Calculated properties

rVV10 run on ZrVS3Se (#156) (remark: another spin order may be lower) finished: total magnetic moment per formula unit = 1.03 Bohr magnetons
r2SCAN+rVV10 run on Tl2Hg2CdSe4 (#12) finished: M_tot = 0.00 μB per formula unit
PBEsol run on ScMgPt2 (#225) finished: magnetic moment per formula unit = 0.00 μB
r2SCAN+rVV10 run on Ta3Ir5 (#65) finished: total magnetic moment per formula unit = 0.00 Bohr magnetons
r2SCAN run on SrSn3 (#166) finished: total magnetic moment = 0.00 μB/formula unit
r2SCANh run on SrCa2MoO6 (#2) finished: total spin moment = 0.00 μB/formula unit
PBEsol run on PbCo2CO (Fmmm) finished: net magnetic moment = 0.08 μB/formula unit
r2SCAN+rVV10 run on Cs2PtS2 (#71) finished: net magnetic moment = 0.00 μB per formula unit
r2SCAN+rVV10 run on Li3VS4 (#121) finished: net moment = 0.00 μB/formula unit
PBEsol+SOC run on Hf3Fe (#223) (remark: not the ground state) finished: magnetic moment per formula unit = 1.17 μB
r2SCAN+U+rVV10 run on CuPd2Cl6 (#15) finished: total spin moment = 0.00 μB/formula unit
HSE06 run on LiBO2 (#26) finished: total magnetic moment = 0.00 μB per formula unit
r2SCAN run on Li5Mo7N12 (#36) finished: net moment = 0.00 μB/formula unit
PBEsol run on IrNi7 (Fm-3m) finished: net moment = 4.22 μB/formula unit
r2SCAN run on Ca4Co3H12 (#229) finished: magnetic moment = 1.00 μB per formula unit
r2SCAN run on Zr6CuAu2 (#69) finished: net moment per formula unit = 0.00 μB
r2SCAN+rVV10 run on K2CaHg (#57) finished: total magnetic moment = 0.00 μB/formula unit
r2SCAN run on MgZn3S4 (I-42m) finished: magnetic moment per formula unit = 0.00 μB
r2SCAN+U run on Na2Ni7O14 (#2) finished: net moment per formula unit = 0.00 μB
r2SCAN+rVV10 run on KTl2SnBr6 (#14) finished: total magnetic moment = 0.00 μB/formula unit
r2SCAN+rVV10 run on Ag2CuO(SeO3) (#11) finished: net moment = 0.00 μB/formula unit
optB86b-vdW run on SnP4F2 (#6) finished: total magnetic moment = 0.00 μB/formula unit
r2SCAN run on Al2GeO4(OH)2 (Pna21) finished: net magnetic moment = 0.00 μB/formula unit
r2SCAN+U run on CoHf2O5 (Cmc21) finished: total spin moment = 0.00 μB/formula unit